Simulation summary

r2SCAN run on BaCuZnGa₂ (I4̄m2) finished: N_5d(E_F) of Ba in states/(eV·Ba atom) = 0.80, N_3d(E_F) of Cu in states/(eV·Cu atom) = 0.14, N_3d(E_F) of Zn in states/(eV·Zn atom) = 0.016, N_4s(E_F) of Ga in states/(eV·Ga atom) = 0.053, N_4p(E_F) of Ga in states/(eV·Ga atom) = 0.83
r2SCAN run on PtAg₃ (Pm3̄m) finished: F_vib including zero-point energy at 50 K = 20 meV per atom, F_vib including zero-point energy at 100 K = 14 meV per atom, F_vib including zero-point energy at 200 K = -12 meV per atom, F_vib including zero-point energy at 298 K = -50 meV per atom, F_vib including zero-point energy at 600 K = -210 meV per atom, F_vib including zero-point energy at 1000 K = -483 meV per atom
rSCAN run on Hf₃Ru₂NiGa₂Al (Amm2) finished: average DOS within approximately ±0.4 eV of the Fermi level = 0.526 states/eV per atom
r2SCAN+rVV10 run on BiCu₂O₂(PO₄) (Pnma) finished: enthalpy of formation = -1.6 eV per atom
r2SCAN+rVV10 run on InAs₀.₆₂₂P₀.₃₇₈ (F4̄3m), statistically disordered mixed crystal finished: mixing energy = 3.6 meV per atom, Ω (regular solution model) = 0.031 eV per shared site, ρ_calc = 5.31 g/cm3, volume in excess of the Vegard's law prediction = -0.1 %
LDA run on Tl₃OI (Pm3̄m) (remark: doubtful) finished: lowest ω_opt(Γ) (< 0 if imaginary) = -265.8 1/cm
r2SCAN run on LiAg₂Ge (Fm3̄m) finished: unscreened Drude plasma frequency ħω_p = 6.73 eV, position of the lowest plasmon resonance = 2.05 eV, above-plasmon transparency window width = 0.00 eV, localized surface plasmon resonance quality factor −ε_1/ε_2 at 633 nm = 0.92, solar absorptance of an opaque sample = 33 %, visible light transmittance of a 10 nm film = 53 %
r2SCAN+rVV10 run on AuAl₅Te₈ (P4̄2m), evaluated at temperature T = 300 K finished: κ_ph ∥ a = 1.5 W m-1 K-1, lattice contribution to the b-axis thermal conductivity = 1.5 W m-1 K-1, lattice thermal conductivity along [001] = 0.45 W m-1 K-1
HSE06 run on cubic Y2O3 (Ia-3), Ca on Y's site next to a vacancy of Y (remark: Ca_Y–v_Y(+2) can rearrange into a lower defect; the host may rearrange around Ca_Y–v_Y(+2); the host may rearrange around v_Y(+2); a lower state of v_Y(+2) may be missing) finished: binding energy of the complex (energy released on pairing) for Ca_Y (q = 0) + Va_Y (q = +2) ⇌ (Ca_Y–Va_Y) (q = +2) = 0.46 eV
r2SCAN run on La₂HgC₂ (C2/c) finished: worst-axis resistivity scaling figure of merit ρ_0 × λ = 40.2 ×10⁻¹⁶ Ω m²
r2SCAN run on TiPdAl₂ (P4/mmm) finished: density of states at the Fermi energy = 0.50 per eV per atom
r2SCAN run on Ca₂AgIn₇ (P4̄m2) finished: mean Bader atomic volume of calcium = 17.3 Å^3, mean Bader atomic volume of silver = 25.5 Å^3, mean Bader atomic volume of indium = 29.6 Å^3